First-principles data

With r2SCAN+rVV10 shifted to the HSE06 gap, we obtain for C12H36Cl3CrO6S6 (space group R-3) an ordinary refractive index at 589 nm of 1.68 and a refractive index nc at 589 nm of 1.69.
With r2SCAN shifted to the HSE06 gap, we obtain for Au₂S₄Sr (space group I4₁/a, tetragonal) an ordinary refractive index at 589 nm of 3.31 and a refractive index nc at 589 nm of 4.25.
Calculations on LuCl3 (space group R-3) with r2SCAN+rVV10 shifted to the HSE06 gap yield an ordinary refractive index at 589 nm of 1.80 and a refractive index nc at 589 nm of 1.77.
With r2SCAN shifted to the HSE06 gap, we obtain for CaO₄W (space group Cmc2₁, orthorhombic) a refractive index along the a axis at 589 nm of 2.23, a refractive index for 589 nm light polarised parallel to the b-axis of 2.28 and a refractive index nc at 589 nm of 2.22. Measurements on CaO4W (scheelite, I41/a) find a refractive index of 1.92 (at 589 nm, in the basal plane, natural mineral) and a refractive index of 1.934 (at 589 nm, along c).
With r2SCAN+U shifted to the HSE06 gap, we obtain for SrFeO2I (space group C2/m) a principal refractive index at 589 nm (axis inclined 4° to c) of 1.92, an index of refraction at 39° to the b-axis for a wavelength of 589 nm of 2.03 and a refractive index at 589 nm for light polarized at 39° to a of 2.05.
Calculations on CsH₂I (space group Pmmn, orthorhombic) with r2SCAN+rVV10 shifted to the HSE06 gap yield a refractive index along the a axis at 589 nm of 1.71, a refractive index for 589 nm light polarised parallel to the b-axis of 1.76 and a refractive index nc at 589 nm of 1.73.
With r2SCAN+U shifted to the HSE06 gap, we obtain for F₆InMnSc (space group P312, trigonal) an ordinary refractive index at 589 nm of 1.63 and a refractive index nc at 589 nm of 1.62.
With r2SCAN+U shifted to the HSE06 gap, we obtain for Cl₉KW₃ (space group P3̄1m, trigonal) an ordinary refractive index at 589 nm of 2.38 and a refractive index nc at 589 nm of 2.37.
Calculations on CaIn₂Se₄ (space group Cmcm, orthorhombic) with r2SCAN+rVV10 shifted to the HSE06 gap yield a refractive index along the a axis at 589 nm of 3.05, a refractive index for 589 nm light polarised parallel to the b-axis of 3.30 and a refractive index nc at 589 nm of 3.55.
Calculations on Bi₆F₂FeO₁₄P₂ (space group C2/c, monoclinic) with r2SCAN+U shifted to the HSE06 gap yield a principal refractive index at 589 nm (axis inclined 7° to c) of 2.09, a 589 nm index of refraction with vibration direction approximately normal to (100) of 2.17 and a refractive index for 589 nm light polarised parallel to the b-axis of 2.18.
Calculations on Fe₄MgO₁₆P₄ (space group P1̄, triclinic) with r2SCAN+U shifted to the HSE06 gap yield a refractive index at 589 nm for light polarized at 46° to a of 1.87, a principal refractive index at 589 nm (axis inclined 43° to c) of 1.90 and an index of refraction at 5° to the b-axis for a wavelength of 589 nm of 1.99.
Calculations on Cl₄F₂K₂Pb (space group C2/m, monoclinic) with r2SCAN+rVV10 shifted to the HSE06 gap yield a 589 nm index of refraction with vibration direction approximately normal to (100) of 1.66, a principal refractive index at 589 nm (axis inclined 8° to c) of 1.83 and a refractive index for 589 nm light polarised parallel to the b-axis of 1.84.
With r2SCAN shifted to the HSE06 gap, we obtain for La2O2(CO3) (space group Cmcm) a refractive index along the a axis at 589 nm of 1.83, a refractive index for 589 nm light polarised parallel to the b-axis of 1.92 and a refractive index nc at 589 nm of 1.91.
With r2SCAN shifted to the HSE06 gap, we obtain for GdMoO5 (space group P21/c) a refractive index at 589 nm for light polarized at 16° to a of 2.03, a refractive index for 589 nm light polarised parallel to the b-axis of 2.05 and a principal refractive index at 589 nm (axis inclined 42° to c) of 2.06.
With r2SCAN shifted to the HSE06 gap, we obtain for AsO₄Tl₃ (space group P6₃, hexagonal) an ordinary refractive index at 589 nm of 2.16 and a refractive index nc at 589 nm of 2.20.
With r2SCAN+rVV10 shifted to the HSE06 gap, we obtain for Ba₂Cu₂Se₅Zr (space group C2/m, monoclinic) a refractive index at 589 nm for light polarized at 14° to a of 2.97, a refractive index for 589 nm light polarised parallel to the b-axis of 3.47 and a principal refractive index at 589 nm (axis inclined 12° to c) of 4.32.